Calculated properties

r2SCAN meta-GGA gives tetragonal Hf2TaIn in P4/mmm a states at Fermi level with spin-orbit coupling of 0.80 per eV per atom.
rVV10 predicts that trigonal HfZrTi2S8 in P3m1 (-1% uniaxial strain along [11-20]) (remark: without LO-TO splitting) has a highest zone-center phonon frequency of 357 cm-1.
HSE06 hybrid DFT predicts that the (100) face of tellurite (TeO2) (terminated by Te over O, from the bulk band edges) has a surface electron affinity of 2.4 eV.
r²SCAN+rVV10 and r²SCAN predicts that Ba3AlS4Br in Pnma has an electron Frohlich coupling of 2.88, an electron polaron binding of 79 meV, an electron polaron mass of 1.3 m_e, a hole Frohlich coupling of 4.48, a hole polaron binding of 125 meV and a hole polaron mass of 6.3 m_e.
r2SCAN meta-GGA predicts that BaNiGa4 in Pmma has a nearest neighbours (Ni–Ga) of 2.29 Å and a nearest neighbours (Ba–Ga) of 3.39 Å.
r2SCAN meta-GGA predicts that cubic SrPt4Tl in F-43m has an absorption of a small sphere in water (400 to 700 nm) of 11 μm²/μm³ and an absorption of a small sphere in water (700 to 1350 nm) of 5.0 μm²/μm³.
r2SCAN meta-GGA gives SrMnGa3 in Pm-3m an elastic constant (C11) of 182 GPa, an elastic constant (C12) of -4.1 GPa and an elastic constant (C44) of 18.3 GPa.
r2SCAN meta-GGA gives tetragonal WMoPd4 in P4/mmm a states at Fermi level with spin-orbit coupling of 0.77 per eV per atom.